Calculated properties

Q: What does r2SCAN+rVV10 give for K₅CsI₆ [C2/m]?
A: The unit cell volume is 1086 Å³ and the number of formula units Z is 2.

Q: What does PBE give for InNaF₄ [R3̄m]?
A: The unit cell volume (hexagonal axes) is 241.2 Å³ and the number of formula units Z is 3.